Crystal; Space group; Case; Method; Remark; Index of refraction; Optical anisotropy Δn
orthorhombic HgTiMoO6; Pbcn, no. 60; -; r²SCANh, of the electrons alone, at long wavelengths; -; 2.389; 0.245
orthorhombic InI; Cmcm, no. 63; on the r2SCAN+rVV10 structure; PBEsol; on the structure from r²SCAN+rVV10, of the electrons alone, at long wavelengths; 3.20; 0.256